First-principles data

1. Y4O [C2/c, No. 15]: r²SCAN+rVV10 geometric thickness of one layer (without vdW radii) 2.36 angstrom, bulk interlayer spacing 5.26 angstrom, min. interlayer contact length 3.76 angstrom